crystal & symmetry & theory & remark & result \\
\hline
rhombohedral Mg$_2$RhIn$_3$ & R-3m, no. 166 & GGA-PBEsol & - & cell volume V (hexagonal axes, Z = 3) 374.4 Å³ \\
cubic Cd$_3$PbTe$_4$ & P-43m, no. 215 & PBEsol+D3(BJ) & - & cell volume V 288.1 Å³; number of atoms in the cell 8; volume per atom 36.02 Å³ \\
orthorhombic PtPdAgIn & Pmmm, no. 47 & PET-OMAD-S (machine-learned potential) & - & cell volume V (Z = 1) 64.90 Å³; volume per atom 16.23 Å³ \\
triclinic KSe$_2$I$_4$ & P1, no. 1 & r2SCAN+rVV10 & - & cell volume V 562.2 Å³; number of atoms in the cell 14 \\
tetragonal LiHg$_6$Cd & P4/mmm, no. 123 & optB86b-vdW & - & cell volume V (Z = 1) 183.8 Å³ \\
monoclinic Cu$_6$Zn$_5$Ge & P2/m, no. 10 & GGA-PBEsol & - & cell volume V (Z = 1) 150.0 Å³ \\
tetragonal ScPt$_2$Si$_2$ & I4/mmm, no. 139 & HISS & - & cell volume V 157.8 Å³; number of atoms in the cell 10 \\
tetragonal Sn$_4$HgSeTe$_4$ & I4mm, no. 107 & PET-OMAD-S (machine-learned potential) & - & cell volume V (Z = 2) 587.2 Å³ \\
hexagonal PbSi$_3$ & P-6m2, no. 187 & GGA-PBEsol & - & cell volume V (8 atoms) 193.0 Å³ \\
rhombohedral CsRbPdH$_2$ & R3m, no. 160 & N12 & - & cell volume V (hexagonal axes) 466.5 Å³; number of atoms in the cell 15 \\
SrAgP & P-62m & r²SCAN & - & cell volume V 201.2 Å³; number of atoms in the cell 9 \\
olivine-type LiScSiO$_4$ & - & HSE & - & cell volume V (Z = 4) 299.3 Å³ \\
MgCu2O3 & Pmmn & r2SCAN+rVV10 & - & cell volume V (12 atoms) 117.6 Å³ \\
orthorhombic SnPSe & Immm, no. 71 & optPBE-vdW & - & cell volume V 354.4 Å³; number of formula units Z 4; volume per atom 29.53 Å³ \\
rock salt plutonium monobismuthide & - & LDA & not the ground state & cell volume V 242.1 Å³; number of atoms in the cell 8 \\
tetragonal ZrPd$_7$Sb$_2$ & I4/mmm, no. 139 & r²SCAN & - & cell volume V 359.6 Å³; number of atoms in the cell 20 \\
Ba2AlNbO6 & P4/mmm & r²SCAN & - & cell volume V 129.4 Å³; number of formula units Z 1; volume per atom 12.94 Å³ \\
rhombohedral ZnInAsSe & R3m, no. 160 & PET-OMAD-S (machine-learned potential) & - & cell volume V (hexagonal axes, Z = 3) 306.4 Å³ \\
tetragonal Ni$_5$GaAs & P4/mmm, no. 123 & SevenNet-0 (machine-learned potential) & - & cell volume V (7 atoms) 86.01 Å³ \\
B19 AuCd & - & PBEsol+D3(BJ) & - & cell volume V 70.14 Å³; number of formula units Z 2; volume per atom 17.53 Å³ \\
monoclinic CsNa$_4$H$_5$ & C2/m, no. 12 & PET-MAD-S 1.6 (machine-learned potential) & - & cell volume V 359.2 Å³; number of formula units Z 2 \\
monoclinic ScInS$_3$ & P2$_1$/m, no. 11 & optB88-vdW & - & cell volume V 240.0 Å³; number of formula units Z 2 \\
tetragonal Na$_2$CoMnO$_4$ & I-4m2, no. 119 & PET-OMat-S (machine-learned potential) & - & cell volume V 174.5 Å³; number of formula units Z 2 \\
C2H9N4O4P & Cc & r2SCAN+rVV10 & - & cell volume V 700.0 Å³; number of formula units Z 4 \\
rhombohedral Sr$_3$Te$_2$Br$_2$ & R-3m, no. 166 & r2SCAN+rVV10 & - & cell volume V (hexagonal axes) 752.6 Å³; number of atoms in the cell 21 \\
monoclinic YRuO$_4$ & P2/c, no. 13 & r2SCAN+rVV10 & - & cell volume V (12 atoms) 142.7 Å³ \\
rhombohedral PdSnBi & R-3m, no. 166 & r2SCAN+D3(BJ) & - & cell volume V (hexagonal axes, 18 atoms) 435.4 Å³; volume per atom 24.19 Å³ \\
orthorhombic CaCdCu$_4$O$_6$ & Pmm2, no. 25 & PET-MAD-S 1.6 (machine-learned potential) & - & cell volume V 143.8 Å³; number of atoms in the cell 12 \\
GeSi2N4 & R3m & GGA-PBE & - & cell volume V (hexagonal axes, Z = 6) 381.3 Å³ \\
orthorhombic Ca$_2$MgSe$_3$ & Immm, no. 71 & PET-OMat-S+D3(BJ) (machine-learned potential) & - & cell volume V 283.1 Å³; number of formula units Z 2 \\
tetragonal Zr$_4$PdAg & P4/mmm, no. 123 & GAM & - & cell volume V 128.1 Å³; number of formula units Z 1 \\
monoclinic Cu$_5$Au & P2/m, no. 10 & EAM (force field) & - & cell volume V (Z = 1) 76.45 Å³ \\